Computed values

MACE-MPA-0 (machine-learned potential) gives Zr3O4 in I4/mmm, tetragonal a volume of the conventional unit cell of 182.6 Å³ and a number of atoms in the cell of 14.
r2SCAN+rVV10 gives PdIn in Pm-3m a volume of the conventional unit cell (2 atoms) of 34.62 Å³.
WC predicts that LiAuSn in P63/mmc, hexagonal has a unit-cell volume (6 atoms) of 115.6 Å³.
r2SCAN predicts that InTi8Sn7F48 in P4/mmm, tetragonal has a volume of the unit cell of 2486 Å³, a number of formula units Z of 2 and a volume per atom of 19.42 Å³.
PET-MAD-S 1.6 (machine-learned potential) predicts that zinc-blende CdTe has a unit-cell volume (Z = 4) of 281.6 Å³ and a volume per atom of 35.21 Å³.
PBEsol gives Y2ScAlN4 in Pmmm a unit cell volume of 98.91 Å³ and a number of atoms in the cell of 8.
MACE-MPA-0 (machine-learned potential) gives LaScY2O6 in P3m1, trigonal a volume of the conventional unit cell of 138.7 Å³ and a number of atoms in the cell of 10.
r2SCAN predicts that MnPd4Cu3Ni in Fmm2, orthorhombic has a cell volume (36 atoms) of 478.7 Å³.